Simulation summary

| compound | symmetry | functional | remark | result |
|---|---|---|---|---|
| hP12-WB2 | P63/mmc, No. 194 | PET-OMAD-S (machine-learned potential) | - | unit cell volume (12 atoms) 108.9 Å³ |
| H5As2PO10 | P-1, No. 2 | r2SCAN+D3(BJ) | - | volume of the conventional unit cell 169.7 Å³; number of atoms in the cell 18; volume per atom 9.428 Å³ |
| Ti2TaCo6Al3 | Pmm2, No. 25 | MACE-MPA-0 (machine-learned potential) | - | unit cell volume (Z = 1) 153.3 Å³; volume per atom 12.77 Å³ |
| Ti4B2SnPb | P2/m, No. 10 | DFT (LDA) | - | unit cell volume 123.8 Å³; number of atoms in the cell 8; volume per atom 15.47 Å³ |
| cubic antiperovskite Ca3SiO | - | DFT-r2SCAN | - | unit cell volume (Z = 1) 103.6 Å³ |
| In2GaAlAs4 | Cm, No. 8 | PET-OMat-S (machine-learned potential) | - | unit cell volume 424.3 Å³; number of formula units Z 2 |
| Fe3C2 | I4/mmm | SevenNet-l3i5 (machine-learned potential) | doubtful: it relaxed to a cell whose proportions differ from the given one's by over 8% | volume of the unit cell 93.39 Å³; number of atoms in the cell 10 |
| K2Be5C3N8 | P1, No. 1 | r2SCAN+rVV10 | - | unit cell volume (Z = 1) 244.1 Å³ |
| Ba3Si2O7 | C2/c, No. 15 | DFT-r2SCAN | - | unit-cell volume 816.5 Å³; number of atoms in the cell 48 |
| PtCuAl4 | C2/m, No. 12 | PET-OMAD-S (machine-learned potential) | - | conventional cell volume (Z = 4) 393.9 Å³ |
| Ge2S3Se | P1, No. 1 | HSE06+D3(BJ) | - | cell volume V 152.7 Å³; number of atoms in the cell 6 |
| Nb2HfO6 | C2/c, No. 15 | DFT-PBEsol | - | unit-cell volume (36 atoms) 425.4 Å³ |
| NbI2Br2 | C2/m, No. 12 | r2SCAN+rVV10 | - | conventional cell volume 650.4 Å³; number of atoms in the cell 20 |
| (S2Cl2)(I2) | C2/c, No. 15 | rev-vdW-DF2 | - | volume of the conventional unit cell 822.7 Å³; number of formula units Z 4 |
| Fe2O3 | Cmce | r2SCAN+U | - | unit cell volume (Z = 8) 441.2 Å³ |
| MgHfN2 | R-3m | DFT-r2SCAN | - | unit cell volume (hexagonal axes) 134.5 Å³; number of atoms in the cell 12; volume per atom 11.21 Å³ |